Calculated properties

cubic InZnPdHf [F-43m]
functional: r²SCAN
G: 34.7 GPa
modulus of elasticity: 95.9 GPa
Poisson's ratio ν: 0.38
calculated density: 11 g cm⁻³
bulk modulus: 134 GPa
elastic anisotropy (universal index): 4.3

cubic Co10FeB3 [Fm-3m], neutral v_{Fe}, Fe-rich
functional: r²SCAN
E_f (unrelaxed): 2.12 eV
change in total magnetic moment: -1.9 Bohr magnetons

monoclinic CdAg4Si2S7 [Cc], S_{Si}, site 4a at 0.14 0.19 0.72
functional: HSE06
remark: further charges may be stable
E(0/2−) - E_VBM: 1.55 eV
E_CBM - E(0/2−): 0.83 eV

triclinic GaAu6Si [P-1]
functional: r²SCAN
closest Au–Si contact distance: 2.43 Å
closest Au–Ga contact distance: 2.57 Å